With DFT-r2SCAN, we obtain for MnNi12Ga3 [P4/mmm] a ΔE_hull of 5 meV atom⁻¹, a crystal binding energy relative to isolated atoms of 4.48 eV/atom, a total DOS at the Fermi energy of 0.54 per eV per atom, an unenhanced Sommerfeld coefficient γ of 20.5 mJ/(mol K²) and a mass per unit volume of 9.05 g cm⁻³.
With r²SCAN+rVV10, we obtain for Y5Sb4S [Immm] a ΔE_hull of 27 meV atom⁻¹, a crystal binding energy relative to isolated atoms of 5.16 eV/atom, a total DOS at the Fermi energy of 0.23 per eV per atom, an unenhanced Sommerfeld coefficient γ of 5.3 mJ/(mol K²), a mass per unit volume of 5.74 g cm⁻³ and a heat of formation with spin-orbit effects included of -1.559 eV/atom.
With DFT-r2SCAN, we obtain for Ca2CuZn [Amm2] a ΔE_hull of 4 meV atom⁻¹, a crystal binding energy relative to isolated atoms of 2.56 eV/atom, a total DOS at the Fermi energy of 0.62 per eV per atom, an unenhanced Sommerfeld coefficient γ of 5.84 mJ/(mol K²) and a mass per unit volume of 3.48 g cm⁻³.
Calculations on PtAu3 [I4/mmm] with DFT-r2SCAN yield a ΔE_hull of 28 meV atom⁻¹, a crystal binding energy relative to isolated atoms of 3.96 eV/atom, a total DOS at the Fermi energy of 0.28 per eV per atom, an unenhanced Sommerfeld coefficient γ of 2.64 mJ/(mol K²), a mass per unit volume of 19.3 g cm⁻³ and a heat of formation with spin-orbit effects included of 0.025 eV/atom.
Calculations on TaVS4 [P2/m] with r²SCAN+rVV10 yield a ΔE_hull of 13 meV atom⁻¹, a crystal binding energy relative to isolated atoms of 5.41 eV/atom, a total DOS at the Fermi energy of 0.30 per eV per atom, an unenhanced Sommerfeld coefficient γ of 4.20 mJ/(mol K²), a mass per unit volume of 5.10 g cm⁻³ and a heat of formation with spin-orbit effects included of -1.145 eV/atom.
With DFT-PBEsol, we obtain for CaAuP [P63/mmc] an entropy at 298.15 K of 109.80 J/(mol K).
With DFT-r2SCAN, we obtain for AgTi4Se8 [R-3m] a ΔE_hull of 36 meV atom⁻¹, a crystal binding energy relative to isolated atoms of 4.38 eV/atom, a total DOS at the Fermi energy of 0.37 per eV per atom, an unenhanced Sommerfeld coefficient γ of 11.3 mJ/(mol K²) and a mass per unit volume of 5.06 g cm⁻³.
With DFT-r2SCAN, we obtain for Zr2O [P-31m] a ΔE_hull of 0.0 meV atom⁻¹, a crystal binding energy relative to isolated atoms of 6.73 eV/atom, a total DOS at the Fermi energy of 0.33 per eV per atom, an unenhanced Sommerfeld coefficient γ of 2.37 mJ/(mol K²) and a mass per unit volume of 6.91 g cm⁻³.
Calculations on AlCo [Pnma] with PBEsol+DMFT yield a linear specific heat coefficient γ of 6.786 mJ/(mol K²).
Calculations on SrMg4Cu2 [P42/mnm] with DFT-r2SCAN yield a ΔE_hull of 45 meV atom⁻¹, a crystal binding energy relative to isolated atoms of 2.41 eV/atom, a total DOS at the Fermi energy of 0.45 per eV per atom, an unenhanced Sommerfeld coefficient γ of 7.42 mJ/(mol K²) and a mass per unit volume of 3.37 g cm⁻³.
With DFT-r2SCAN, we obtain for Ni14PtZn [Amm2] a ΔE_hull of 52 meV atom⁻¹, a crystal binding energy relative to isolated atoms of 4.54 eV/atom, a total DOS at the Fermi energy of 1.06 per eV per atom, an unenhanced Sommerfeld coefficient γ of 40.0 mJ/(mol K²), a mass per unit volume of 10.17 g cm⁻³ and a heat of formation with spin-orbit effects included of -0.026 eV/atom.
With r²SCAN+rVV10, we obtain for GaGeSe3 [P-31m] an isochoric heat capacity CV at T = 50 K of 44.0 J/(mol K), an isochoric heat capacity CV at T = 100 K of 84.5 J/(mol K), an isochoric heat capacity CV at T = 200 K of 111.0 J/(mol K), an isochoric heat capacity CV at T = 298 K of 118.0 J/(mol K), an isochoric heat capacity CV at T = 600 K of 123.0 J/(mol K) and an isochoric heat capacity CV at T = 1000 K of 124.0 J/(mol K).
With r²SCAN, harmonic, we obtain for KRuO4 [I41/a] an upper-to-lower edge frequency ratio of the lowest phonon band gap (r2SCAN, 1 if no gap) of 1.25, an E_ZPE (r2SCAN) of 60.3 meV atom⁻¹ and a vibrational contribution to the entropy at 298 K using the r²SCAN functional of 168.6 J/(mol K).
Experimentally, CuAl (body-centered orthorhombic) has a density of 5.13 g/cm³. With DFT-r2SCAN, we obtain for CuAl [P213] a ΔE_hull of 72 meV atom⁻¹, a crystal binding energy relative to isolated atoms of 3.91 eV/atom, a total DOS at the Fermi energy of 0.24 per eV per atom, an unenhanced Sommerfeld coefficient γ of 1.14 mJ/(mol K²) and a mass per unit volume of 5.64 g cm⁻³.
Calculations on Sr8Bi5S [I-4] with r²SCAN+rVV10 yield a ΔE_hull of 47 meV atom⁻¹, a crystal binding energy relative to isolated atoms of 3.51 eV/atom, a total DOS at the Fermi energy of 0.51 per eV per atom, an unenhanced Sommerfeld coefficient γ of 16.7 mJ/(mol K²), a mass per unit volume of 5.95 g cm⁻³ and a heat of formation with spin-orbit effects included of -1.271 eV/atom.
Calculations on MoMnIr6 [P4/mmm] with DFT-r2SCAN yield a ΔE_hull of 0.0 meV atom⁻¹, a crystal binding energy relative to isolated atoms of 6.78 eV/atom, a total DOS at the Fermi energy of 0.60 per eV per atom, an unenhanced Sommerfeld coefficient γ of 11.36 mJ/(mol K²), a mass per unit volume of 19.04 g cm⁻³ and a heat of formation with spin-orbit effects included of -0.325 eV/atom.
Calculations on TiVIr6 [P4/mmm] with DFT-r2SCAN yield a ΔE_hull of 0.0 meV atom⁻¹, a crystal binding energy relative to isolated atoms of 7.18 eV/atom, a total DOS at the Fermi energy of 0.46 per eV per atom, an unenhanced Sommerfeld coefficient γ of 8.72 mJ/(mol K²), a mass per unit volume of 18.5 g cm⁻³ and a heat of formation with spin-orbit effects included of -0.664 eV/atom.
With DFT-r2SCAN, we obtain for Ca2ZnIn [P4/mmm] a ΔE_hull of 30 meV atom⁻¹, a crystal binding energy relative to isolated atoms of 2.42 eV/atom, a total DOS at the Fermi energy of 0.51 per eV per atom, an unenhanced Sommerfeld coefficient γ of 4.84 mJ/(mol K²) and a mass per unit volume of 4.11 g cm⁻³.
With DFT-r2SCAN, we obtain for Sr4Cu2O7 [P21/c] a lattice vibrational entropy at 50 K of 18 J/(mol K), a lattice vibrational entropy at 100 K of 79 J/(mol K), a lattice vibrational entropy at 200 K of 204 J/(mol K), a lattice vibrational entropy at 298 K of 304 J/(mol K), a lattice vibrational entropy at 600 K of 510 J/(mol K) and a lattice vibrational entropy at 1000 K of 670 J/(mol K).
With DFT-r2SCAN, we obtain for NiCu [I41/amd] a ΔE_hull of 62 meV atom⁻¹, a crystal binding energy relative to isolated atoms of 4.21 eV/atom, a total DOS at the Fermi energy of 1.07 per eV per atom, an unenhanced Sommerfeld coefficient γ of 5.06 mJ/(mol K²) and a mass per unit volume of 9.29 g cm⁻³.
With PBEsol+DMFT, we obtain for CoGe2 [P-62m] a linear specific heat coefficient γ of 9.129 mJ/(mol K²).
Calculations on Co3Ni [P-6m2] with PBEsol+DMFT yield a linear specific heat coefficient γ of 53.68 mJ/(mol K²).
Calculations on Y3NiPd [C2/m] with DFT-r2SCAN yield a ΔE_hull of 73 meV atom⁻¹, a crystal binding energy relative to isolated atoms of 4.68 eV/atom, a total DOS at the Fermi energy of 0.78 per eV per atom, an unenhanced Sommerfeld coefficient γ of 9.20 mJ/(mol K²) and a mass per unit volume of 6.04 g cm⁻³.
Calculations on Ti4Co3 [R-3] with DFT-r2SCAN yield a ΔE_hull of 61 meV atom⁻¹, a crystal binding energy relative to isolated atoms of 4.99 eV/atom, a total DOS at the Fermi energy of 0.72 per eV per atom, an unenhanced Sommerfeld coefficient γ of 11.83 mJ/(mol K²) and a mass per unit volume of 6.30 g cm⁻³.